{"formula": "Cs2RbInBi2", "sg": "Ibam", "xc": "r2SCAN+rVV10", "field gradient Vzz (Bi) [×10²¹ V/m²]": -61.6, "field gradient's asymmetry (Bi)": 0.11, "quadrupole coupling size (Bi) [MHz]": 628, "highest NQR line (Bi) [MHz]": 105}
{"formula": "Ta4Pt5Sn5", "sg": "I-4", "xc": "r2SCAN", "field gradient Vzz (Ta) [×10²¹ V/m²]": 3.43, "field gradient's asymmetry (Ta)": 0.47, "quadrupole coupling size (Ta) [MHz]": 263, "highest NQR line (Ta) [MHz]": 55.1}
{"formula": "Tl2Al2O(PO4)2", "sg": "P-1", "xc": "r2SCAN", "field gradient Vzz (P) [×10²¹ V/m²]": -3.13, "field gradient's asymmetry (P)": 0.24}
{"formula": "Sr2Pd3InSb4", "sg": "P-4m2", "xc": "r2SCAN+rVV10", "field gradient Vzz (Sr) [×10²¹ V/m²]": 2.59, "field gradient's asymmetry (Sr)": 0.43, "quadrupole coupling size (Sr) [MHz]": 19.1, "highest NQR line (Sr) [MHz]": 3.13, "field gradient Vzz (In) [×10²¹ V/m²]": -5.15, "field gradient's asymmetry (In)": 0.00}